First-principles data

## Pt3Ag7 (Pmm2, no. 25)
EAM (force field) results
lowest zone-centre optic mode frequency (negative when imaginary): 30.44 1/cm

## PbO2 (I41/amd), at 300 K
r2SCAN results
median group velocity of heat-carrying phonons along the direction of highest thermal conductivity: 1.7 km s⁻¹
τ_median of heat carriers along the axis of largest κ: 5.2 ps

## Rb2CuTaSe4 (Fddd, no. 70), Ta vacancy
r²SCAN+rVV10 with HSE06 band edges results
remark: further charges may be stable
emission FWHM at 300 K for hole capture in charge state -1: 0.29 eV

## Tl3NbF8 (P6_3mc, no. 186)
r2SCAN results
average partial charge on thallium by Bader partitioning: 0.90 e
average partial charge on niobium by Bader partitioning: 3.14 e
average partial charge on fluorine by Bader partitioning: -0.73 e

## ZnBeSe2 (Pmn2_1, no. 31)
r²SCAN shifted to the HSE06 gap results
a-axis refractive index at 589 nm: 2.49
refractive index at 589 nm for light polarized along b: 2.53
index of refraction for c-polarized light (589 nm): 2.51

## CaPd2AsP (I4mm, no. 107)
r2SCAN results
V_zz(Ca): -0.49 ×10²¹ V/m²
asymmetry parameter of the electric field gradient at Ca: 0.00
absolute value of the nuclear quadrupole coupling constant of calcium: 0.481 MHz
maximum calcium nuclear quadrupole resonance (NQR) frequency: 0.103 MHz
V_zz(As): 12.7 ×10²¹ V/m²
asymmetry parameter of the electric field gradient at As: 0.00

## MgZnO2 (Pna21), holes
HSE06 with spin–orbit coupling results
maximum S²σ/τ at 300 K: 17 ×10¹⁰ W/(m K² s)
maximum S²σ/τ at 600 K: 34 ×10¹⁰ W/(m K² s)
maximum S²σ/τ at 900 K: 42 ×10¹⁰ W/(m K² s)

## MgS1−xTex (x = 0.0625)/GaAs, coherently strained to (110)-oriented GaAs
HSE06 with spin–orbit coupling results
E_v(MgS0.9375Te0.0625) - E_v(GaAs): -1.841 eV
computed E_g(MgS0.9375Te0.0625): 3.644 eV
computed E_g(GaAs): 1.304 eV

## KCuI2Br6 (P-1, no. 2)
HSE06 results
computed band gap E_g: 0.5 eV

## NiGaTe2 (I-42d, no. 122)
r²SCAN+rVV10 results
computed band gap E_g: 0.0 eV

## ScCrTeO6 (P-31c, no. 163), 300 K
r²SCAN+U results
lattice thermal conductivity: 14 W/mK
isotope-pure lattice thermal conductivity (LTC): 14 W/mK
κ_L at 100 nm grain size: 8.1 W/mK
lattice thermal diffusivity (D_lat): 5.3 mm²/s
constant-volume volumetric heat capacity ρc_v: 2.65 MJ/(m³ K)
mode-heat-capacity-weighted average anharmonic linewidth as a percentage of frequency: 0.85

## ZrVZn4 (F-43m)
r2SCAN results
real permittivity ε′ at 633 nm: 1.8
imaginary part of the dielectric constant at a wavelength of 633 nm: 32